Calculated properties

Compound; Symmetry; System; Theory; Remark; Result
BaKSb; F-43m, no. 216; -; SCAN; doubtful; harmonic mean of the directional hole effective masses 1.179 m0
Ba4FeTi2O10; Cmce; at 300 K; r2SCAN+U; -; "lattice thermal conductivity along the a axis within a single 100 nm grain 1.9 W m⁻¹ K⁻¹; lattice contribution to the thermal conductivity along b within one grain of size 100 nm 1.2 W m⁻¹ K⁻¹; intragranular κ_lat along the c axis (grain size 100 nm) 1.8 W m⁻¹ K⁻¹"
(Br5)(AsF6); C2/c; -; r2SCAN with spin–orbit coupling; -; SOC-corrected r2SCAN band gap 1.74 eV
film of NdMg2(110) on LaCuOSe(100); -; -; r2SCAN+rVV10; this method failed a lab check: work of separation; work per unit area to separate the interface into two free surfaces 1.57 J m-2
Sn4Pd2Ca3; C2/m, no. 12; -; r2SCAN; -; electronic density of states N(E_F) with SO coupling 0.45 per eV per atom
a-Si0.38Se0.33As0.29; -; -; r2SCAN with HSE06's shift; a learned potential made the glass; refractive index at 1550 nm 2.779
C20H14N2O8; P-1, no. 2; -; r2SCAN+rVV10; -; electron band mass 11.00 m0
Ba6AgZn5; Cmmm; -; r2SCAN; -; "Im ε_inter at ħω = 0.5 eV 38; Im ε_inter at ħω = 0.75 eV 22; Im ε_inter at ħω = 1 eV 22; Im ε_inter at ħω = 1.25 eV 18; Im ε_inter at ħω = 1.5 eV 11; Im ε_inter at ħω = 2 eV 10"
Ti2CaBaN4; P4mm, no. 99; -; r2SCAN; -; "unsigned quadrupole coupling constant (QCC) of Ca 1.64 MHz; frequency of the uppermost Ca NQR line 0.352 MHz"
Sc5Si3 on GaAs(001); -; -; r2SCAN with HSE06 band edges; this method failed its lab check; "barrier height Φ_Bn 0.51 eV; barrier height Φ_Bp 0.72 eV"
Sn4In4Sr3; Immm, no. 71; -; r2SCAN; -; "nearest-neighbour bond length d(In–Sn) 2.98 Å; nearest-neighbour bond length d(Sr–Sn) 3.50 Å"
Sr2CaF6; Immm; -; r2SCAN; -; calculated smallest direct band-gap energy E_g,dir 7.73 eV